[r²SCAN] CaAgAsO₄ (space group Cmcm): unit cell volume = 388.1 Å³, number of formula units Z = 4
[r2SCAN+rVV10] CoTe2 (space group P-3m1): unit cell volume (Z = 1) = 67.41 Å³, volume per atom = 22.47 Å³
[GGA-PBEsol] CeRhCd2In3 (space group P-4m2): unit cell volume (7 atoms) = 157.3 Å³
[r2SCAN+rVV10] Na₂MoO₂F₄·H₂O (space group P2₁2₁2₁): unit cell volume (48 atoms) = 562.6 Å³
[revPBE+D3] TbInO₃ (space group P6₃cm): unit cell volume (Z = 6) = 429.6 Å³
[PET-OMat-S (machine-learned potential)] Pt₃Rh (space group Cmmm): unit cell volume (8 atoms) = 121.8 Å³
[PBE+U] TmEuCo12As7 (space group P-6): unit cell volume = 284.8 Å³, number of formula units Z = 1
[SevenNet-l3i5 (machine-learned potential)] HfZr₂Pt₂NiAl₃ (space group Amm2): unit cell volume (Z = 2) = 311.3 Å³
[r²SCAN] Ba₅Nb₂O₉(O₂) (space group C2): unit cell volume = 565.9 Å³, number of formula units Z = 2
[rSCAN] PtK₂ (space group Fm3̄m): unit cell volume = 432.2 Å³, number of formula units Z = 4
[PET-MAD-S 1.6 (machine-learned potential)] TiGeSi (space group F222): unit cell volume = 356.0 Å³, number of atoms in the cell = 24
[r²SCAN] SrLa₂ZnO₅ (space group I4/mcm): unit cell volume (36 atoms) = 533.5 Å³, volume per atom = 14.82 Å³
[vdW-DF3-opt2] OF₂ (space group Fm3̄m): unit cell volume = 118.4 Å³, number of formula units Z = 4
[GGA-PBE] SnSi₃Ge₄ (space group P4̄3m): unit cell volume = 189.7 Å³, number of atoms in the cell = 8
[GGA-PBE] KCr₂OF₅ (space group P4/mmm): unit cell volume = 119.5 Å³, number of atoms in the cell = 9
[vdW-DF-C09] RbLiCdF₆ (space group P312): unit cell volume = 150.7 Å³, number of atoms in the cell = 9
[r²SCAN] Pt3Al (space group Pm-3m): unit cell volume (4 atoms) = 58.84 Å³, volume per atom = 14.71 Å³
[r²SCAN] Ag2Rh5 (space group I4/mmm): unit cell volume = 205.5 Å³, number of formula units Z = 2
[GGA-PBE] diamond cubic Si: unit cell volume = 163.5 Å³, number of atoms in the cell = 8
[r²SCAN] MgPa₂S₅ (space group Pbam): unit cell volume (16 atoms) = 327.7 Å³
[HSE] Cu₂ZnGeS₂Te₂ (space group P1): unit cell volume = 182.8 Å³, number of atoms in the cell = 8
[MACE-MPA-0 (machine-learned potential)] BaBe₃O₄ (space group P6̄2c): unit cell volume (Z = 2) = 177.6 Å³, volume per atom = 11.10 Å³
[SG4] RuCoAg2Al6 (space group P3m1): unit cell volume (Z = 1) = 156.8 Å³
[r²SCAN] Li₆SbAs (space group I4₁/amd): unit cell volume = 510.4 Å³, number of formula units Z = 4
[CHGNet 0.3.0 (machine-learned potential)] BaTiO₃ (space group Amm2): unit cell volume = 135.8 Å³, number of atoms in the cell = 10
[GGA-PBEsol] Hf₃Zr₃C₂N₄ (space group Pm): unit cell volume (12 atoms) = 142.6 Å³
[rev-vdW-DF2] ZrTe₅ (space group Cmcm): unit cell volume (Z = 4) = 805.0 Å³, volume per atom = 33.54 Å³
[r²SCAN] TiPtAu (space group P4/nmm): unit cell volume (Z = 2) = 97.09 Å³
[GGA-PBEsol] CoPdGe₂Si₂ (space group R3̄m): unit cell volume (hexagonal axes, Z = 3) = 272.4 Å³, volume per atom = 15.13 Å³
[PET-OMAD-S (machine-learned potential)] SiGe (space group P3m1): unit cell volume (6 atoms) = 127.3 Å³
[HSE] CdGa₄Sb₄Se (space group R3m): unit cell volume (hexagonal axes, 30 atoms) = 869.7 Å³
[SevenNet-l3i5 (machine-learned potential)] Cd4TeSe2S (space group P-42m): unit cell volume = 243.1 Å³, number of formula units Z = 1